When VPd9Al2 [No. 123] is calculated with r2SCAN meta-GGA, the hull distance is 16 meV/atom, the cohesive energy is 4.58 eV per atom, the density of states at the Fermi energy is 0.58 per eV per atom, the Sommerfeld parameter γ from the bare DOS at E_F is 16.4 mJ/(mol K²) and the crystallographic density D_x is 10.16 g/cc.
When SnV2S5Te [No. 156] (+1.5% equibiaxial strain in (0001)) is calculated with PBEsol+DMFT, the Sommerfeld constant is 48.249 mJ/(mol K²).
When La4Al3O10 [No. 139] is calculated with r2SCAN meta-GGA, the hull distance is 45 meV/atom, the cohesive energy is 6.75 eV per atom, the density of states at the Fermi energy is 0.14 per eV per atom, the Sommerfeld parameter γ from the bare DOS at E_F is 5.8 mJ/(mol K²) and the crystallographic density D_x is 6.68 g/cc.
When Ba2SnS3F2 [Pnma] is calculated with r2SCAN meta-GGA, the heat capacity at constant volume (50 K) is 60.0 J/(mol K), the heat capacity at constant volume (100 K) is 121.6 J/(mol K), the heat capacity at constant volume (200 K) is 170.4 J/(mol K), the heat capacity at constant volume (298 K) is 184.8 J/(mol K), the heat capacity at constant volume (600 K) is 196.0 J/(mol K) and the heat capacity at constant volume (1000 K) is 198.4 J/(mol K).